Simulation summary

r2SCAN+rVV10 predicts that P3121 GeO2(10-10) on P63mc AlN(11-20) has an interfacial work of separation of 3.31 J/m^2, a shortest interatomic distance across the interface of 1.81 Å and a potential step due to the interface dipole of 1.43 eV.
r2SCAN+rVV10 gives C6H9NO7S (P-1) a number of 2p electrons per carbon atom in filled states of 2.9, a C 2p-band center vs. VBM (occupied states) of -4.13 eV, a number of 1s electrons per hydrogen atom in filled states of 0.5, a H 1s-band center vs. VBM (occupied states) of -6.13 eV, a number of 2p electrons per oxygen atom in filled states of 4.8 and an O 2p-band center vs. VBM (occupied states) of -3.28 eV.
DFT-r2SCAN gives Zr2Nb4In3C3 (C2/c) a V/N of 16.5 Å^3/atom.
DFT-r2SCAN predicts that La2Zn2Sn (Cmmm) has a G of 32.9 GPa, a modulus of elasticity of 83.7 GPa, a Poisson's ratio σ of 0.27, a D_calc of 6.82 g/cm^3, a bulk modulus under hydrostatic loading of 61.0 GPa and a universal anisotropy of 0.28.
DFT-r2SCAN gives Ni4Zn3In (R-3m) an unscreened Drude plasma energy of 5.97 eV, a minimum Drude plasma frequency over polarization directions of 5.88 eV, an energy of the lowest plasmon mode of 13.48 eV, a LSPR quality factor −ε′/ε″ (λ = 633 nm) of 0.53, a solar absorptance of an opaque sample of 38 % and a fraction of daylight transmitted by a 10-nm-thick film of 42 %.
Experimentally, ZnWO4 (P2/c) has a formation enthalpy of -1273.8 kJ/mol (monoclinic, 298 K). vdW-DF2 predicts that sanmartinite (ZnWO4) has a formation energy from the elements of -2.24 eV atom⁻¹.
anisotropic Eliashberg theory in r2SCAN gives Sc8AsSe7 (Fm-3m) an anisotropic Eliashberg Tc (r2SCAN) of 2.5 K.
r2SCAN+rVV10 gives bismuth(0001) on a Fe2P-structured palladium silicide (0001) substrate an interfacial work of separation of 1.14 J/m^2, a contact angle of 0 deg and a vertical distance across the interface of 2.37 Å.